First-principles data

At the r2SCAN meta-GGA level, HfTa5C5 (space group C2/m, monoclinic) shows a superconducting gap variation over the Fermi surface (r2SCAN) of 64 %, a ξ0 (clean limit, r2SCAN) of 490 nm, a r2SCAN London penetration depth λL in the clean limit of 61 nm, a λ⟨ω²⟩ (r2SCAN) of 802 meV², an ω_log (r2SCAN) of 24.3 meV and a depairing critical current density in the clean limit of 6 MA/cm².